r2SCAN+rVV10 with HSE06 band edges run on SnO2(100) (P42/mnm)/MgCl2(0001) (P-3m1) heterojunction finished: VBO (SnO2 − MgCl2) = 0.0148 eV, CBO (SnO2 − MgCl2) = -4.13 eV
r2SCAN+U run on GaCu2CaF8 [C2/m, monoclinic] finished: calculated Eg (insulating spin channel) = 3.94 eV
r2SCAN run on La2Au3ZnGe4 [P-4m2] finished: mean La Bader volume = 22.6 Å3, mean Au Bader volume = 24.0 Å3, mean Zn Bader volume = 15.8 Å3, mean Ge Bader volume = 18.7 Å3
r2SCAN+U run on MgCuO2 [Pmma, orthorhombic] finished: theoretical density = 5.26 g/cm³, formation energy with respect to competing phases = 29 meV per atom
HSE06 run on Ga2TeS2 [Cc, monoclinic], V_Ga, Wyckoff site 4a, x = 0, y = 0.07, z = 0 (remark: further charges may be stable) finished: (2-/3-) defect level above the top of the valence band = 1.92 eV, (2-/3-) defect level below the bottom of the conduction band = 0.61 eV
r2SCAN run on La2CuSnO6 [P21/m], at 300 K finished: lattice component of thermal conductivity (κl) = 2.8 W/(m·K), κL (isotopically pure) = 2.8 W/(m·K), κ_lat (grain size 100 nm) = 2.1 W/(m·K), lattice thermal diffusivity = 1.1 mm²/s, isochoric volumetric heat capacity = 2.61 MJ/(m³ K), heat-capacity-weighted phonon–phonon linewidth in per cent of frequency = 2.8
r2SCAN+U+rVV10 run on CrHgKCl6 [P-31c, trigonal] finished: me* (DOS) = 18 m₀, effective density of states in the conduction band at room temperature = 1.9e+21 cm⁻³, energy offset of the next same-spin conduction band = 0.00 eV, hole effective mass = 23 m₀, density of states effective mass of holes = 15 m₀, Nv at room temperature = 1.5e+21 cm⁻³
HSE06 run on AgSnGaF6 [P312] finished: calculated minimum direct band gap = 4.645 eV